When TaMoGe2Si2 (space group No. 38) is calculated with HSE03, the conventional cell volume (12 atoms) is 176.2 Å³ and the volume per atom is 14.68 Å³. We ran r2SCAN on SrMn2H6 (space group No. 191) and found that its conventional cell volume (Z = 1) is 91.77 Å³.